Calculations on MgZnIn4O8 (F-43m) with GGA-PBEsol yield a unit-cell volume (56 atoms) of 715.3 Å³ and a volume per atom of 12.77 Å³.